We ran DFT-PBEsol on Pt$_{2}$GeSi in Pmn2$_{1}$ and found that its unit-cell volume is 124.2 Å³ and its number of formula units Z is 2.